Calculated properties

Rh substituting for Ga (site 1 of 2) in β-Ga2Se3 in Cc (8.33% Rh) was studied in HSEsol, where its calculated gap between filled and empty levels equals 0.843 eV.